Calculated properties

At the r²SCAN+rVV10 level, ordered Mg2Ge0.5Si0.5 (space group R-3m) shows an E_f of -0.28 eV/atom.

At the r2SCAN level, the scandium americium oxide ScAm3O6 (space group R-3) shows an E_f of -3.34 eV/atom.